Simulation summary

At the PET-OMat-S+D3(BJ) (machine-learned potential) level, Hg$_{2}$GeO$_{4}$ in Fddd shows a volume of the conventional unit cell of 839.2 Å³, a number of atoms in the cell of 56 and a volume per atom of 14.99 Å³.
At the PET-MAD (a learned potential that was trained on r²SCAN), at its own relaxed structure and not DFT's level, KH in Fm-3m shows a volume of the conventional unit cell of 179.0 Å³ and a number of atoms in the cell of 8.
At the PET-OMat-S (machine-learned potential) level, K$_{2}$NaIBr$_{2}$ in Immm shows a volume of the conventional unit cell (Z = 2) of 441.0 Å³ and a volume per atom of 36.75 Å³.
At the DFT-r2SCAN level, Pd$_{5}$Ge$_{2}$ in C2/c shows a volume of the conventional unit cell of 430.1 Å³ and a number of formula units Z of 4.
According to DFT-PBEsol, AlPO$_{4}$ in I$\bar{4}$ has a volume of the conventional unit cell (12 atoms) of 189.6 Å³.
At the DFT-r2SCAN level, NaLiIrF$_{6}$ in P$\bar{3}$1c shows a volume of the conventional unit cell of 227.3 Å³ and a number of atoms in the cell of 18.
At the AM05 level, TaP in Pnma shows a volume of the conventional unit cell (8 atoms) of 124.6 Å³.
According to PBE0, zinc blende ScN has a volume of the conventional unit cell of 115.7 Å³ and a number of formula units Z of 4.
According to HSE06+D3, AgScS$_{2}$ in R3m has a volume of the conventional unit cell (hexagonal axes) of 239.8 Å³, a number of atoms in the cell of 12 and a volume per atom of 19.98 Å³.
According to PET-OMat-S (machine-learned potential), CoNiSi$_{2}$ in Pmm2 has a volume of the conventional unit cell of 45.65 Å³ and a number of formula units Z of 1.
At the DFT-r2SCAN level, TiGeRuO$_{6}$ in Pc shows a volume of the conventional unit cell (72 atoms) of 727.2 Å³.
According to SevenNet-0 (machine-learned potential), Cd$_{2}$Pt$_{3}$Si in R$\bar{3}$m has a volume of the conventional unit cell (hexagonal axes) of 306.3 Å³, a number of formula units Z of 3 and a volume per atom of 17.02 Å³.
At the DFT-PBE level, BiTeI in P3m1 shows a volume of the conventional unit cell (3 atoms) of 128.8 Å³.
At the r²SCAN+SOC level, SrPdP in P6$_{3}$/mmc shows a volume of the conventional unit cell of 132.3 Å³ and a number of atoms in the cell of 6.
According to vdW-DF-C09, MgAg$_{2}$SiS$_{4}$ in I$\bar{4}$2m has a volume of the conventional unit cell (16 atoms) of 345.6 Å³.
At the DFT-r2SCAN level, LaNiCu$_{2}$Al$_{4}$ in R$\bar{3}$m shows a volume of the conventional unit cell (hexagonal axes, Z = 3) of 402.2 Å³ and a volume per atom of 16.76 Å³.